{"compound": "Pd3Bi2Sb", "space_group": "Cmcm", "method": "r²SCAN", "shear modulus [GPa]": 26.4, "Young's modulus [GPa]": 73.0, "Poisson ratio": 0.38, "density [g/cm³]": 10.8, "hydrostatic bulk modulus [GPa]": 105, "universal anisotropy index": 1.1}
{"compound": "Ni₆PdPt", "space_group": "P4/mmm", "method": "r²SCAN", "site moments (Pd) [μB]": 0.28, "site moments (Pt) [μB]": 0.38}
{"compound": "Sr₂CuRhO₆", "space_group": "I4/m", "method": "r²SCAN", "mean field temperature [K]": 522, "magnon bandwidth [meV]": 307}
{"compound": "CoAu₂Sn₄", "space_group": "C2/m", "method": "r²SCAN", "field gradient Vzz (Co) [×10²¹ V/m²]": -2.10, "quadrupole coupling size (Co) [MHz]": 21.4, "highest NQR line (Co) [MHz]": 4.54}
{"compound": "Ti₄O₅", "space_group": "I4/m", "method": "GFN1-xTB (tight binding)", "lowest optical phonon at the zone centre (negative if imaginary) [cm⁻¹]": 119.0}
{"compound": "CaNF", "space_group": "C2/m", "method": "HSE06", "theoretical band gap [eV]": 2.01}
{"compound": "silver-tellurium glass (11 at.% Ag and 89 at.% Te)", "method": "r²SCAN+rVV10", "remark": "a learned potential made the glass", "density [g/cm³]": 6.22}
{"compound": "Cs₂SnPo₃", "space_group": "C2/m", "method": "r²SCAN+rVV10", "electrons per atom (filled shells, Po 6p)": 4.6, "band centre from the valence band top (filled shells, Po 6p) [eV]": -1.38}
{"compound": "VW₃(PO₄)₆", "space_group": "P1", "method": "r²SCAN+U shifted to the HSE06 gap", "refractive index at long wavelengths": 1.88, "electronic permittivity": 3.55, "refractive index at 589 nm": 1.97, "birefringence at long wavelengths": 0.047, "birefringence at 589 nm": 0.174, "onset of direct absorption at 1 per μm [eV]": 1.63}
{"compound": "Tm2O2(CN2)", "space_group": "P-3m1", "method": "Boltzmann equation in r²SCAN", "share of the lattice thermal conductivity that is tunnelling between modes at 300 K by the Boltzmann equation in r2SCAN [%]": 2.54, "ratio of the best direction's lattice thermal conductivity to the worst's at 300 K by the Boltzmann equation in r2SCAN": 1.69, "lattice thermal conductivity in its worst direction at 300 K by the Boltzmann equation in r2SCAN [W/(m K)]": 6.14, "mean width of the phonons, as a share of their frequency, at 300 K by the Boltzmann equation in r2SCAN [%]": 1.83, "mean lattice thermal conductivity in r2SCAN at 300 K [W/(m K)]": 8.95}
{"compound": "Sc₂BiS", "space_group": "R-3m", "system": "(11-20) face, slab thickness = 3.8 Å", "method": "r²SCAN", "mean distance to the nearest neighbour [Å]": 2.570, "distance between the film's outermost nuclei [Å]": 3.246, "shortest distance between two atoms [Å]": 2.467}
{"compound": "Ba₃SbO₆", "space_group": "P2₁/c", "method": "r²SCAN", "net spin moment (with spin-orbit coupling) [μB per formula unit]": 1.00}
{"compound": "Mn2Pd8As", "space_group": "P4/mmm", "method": "r²SCAN", "net moment [μB/atom]": 0.00}
{"compound": "LaNiZn", "space_group": "C2/m", "method": "r²SCAN", "field gradient Vzz (La) [×10²¹ V/m²]": -5.37, "field gradient's asymmetry (La)": 0.19, "quadrupole coupling size (La) [MHz]": 26.7, "highest NQR line (La) [MHz]": 5.71, "field gradient Vzz (Ni) [×10²¹ V/m²]": 9.15, "field gradient's asymmetry (Ni)": 0.35}
{"compound": "V₆Mo₃ZnRu₂", "space_group": "Immm", "method": "r²SCAN", "remark": "without LO-TO splitting", "top optical phonon [cm-1]": 316}
{"compound": "HgCdTeSe", "space_group": "R3m", "method": "r²SCAN+rVV10", "states at Fermi level with spin-orbit coupling [per eV per atom]": 0.00}
{"compound": "TiSbS2", "space_group": "R-3m", "method": "r²SCAN", "volume [Å³/atom]": 21.0}
{"compound": "Cs₄U₃Mo₃O₂₀", "space_group": "P1", "method": "r²SCAN", "elastic constant (C45) [GPa]": -1.2, "elastic constant (C46) [GPa]": 1.6, "elastic constant (C56) [GPa]": -0.9}
{"compound": "AgAlSiSe₄", "space_group": "I-4", "system": "Mg_Al, Δμ at the growth limit of lowest defect ΔHf", "method": "r²SCAN+rVV10 with HSE06 band edges", "formation energy with Fermi level in mid gap [eV]": -0.04}
{"compound": "TaN(100) [Fm-3m]/CaAgAs(10-10) [P-62m] stack", "method": "r²SCAN+rVV10", "remark": "this method failed a lab check: work of separation", "work of separation [J/m²]": 1.51}
{"compound": "Li₂HgBr₂I₂", "space_group": "P1", "method": "PBEsol", "lowest optical phonon at the zone centre (negative if imaginary) [cm⁻¹]": 31.84, "mean electronic relative permittivity": 4.012, "long-wavelength refractive index (mean over directions)": 2.003}
{"compound": "Ba₄PtAg₃", "space_group": "Pmm2", "method": "r²SCAN", "permittivity at 633 nm (ε1)": -2.4, "permittivity at 633 nm (ε2)": 10}
{"compound": "Hf₅In₂Al", "space_group": "I4/mmm", "method": "r²SCAN", "electrons per atom (filled shells, Al 3p)": 2.4, "band centre from the Fermi level (filled shells, Al 3p) [eV]": -2.63}
{"compound": "Zr-Ta-Nb-O glass (cation ratio Zr:Ta:Nb = 50:28:22)", "method": "r²SCAN+rVV10", "remark": "a learned potential made the glass", "Cahill-Pohl minimum thermal conductivity at 300 K [W/(m K)]": 0.89, "Cahill-Pohl minimum thermal conductivity at high temperature [W/(m K)]": 0.98, "longitudinal speed of sound [km/s]": 4.81, "transverse speed of sound [km/s]": 2.49}